When an oxygen vacancy in monoclinic Lu(SeO3)F [P2_1/m] (2e (0.08, 0.25, 0.47)) is calculated with r2SCAN with HSE06 band edges (remark: further charges may be stable), the emission linewidth at 300 K for electron capture by the +1 charge state is 0.70 eV.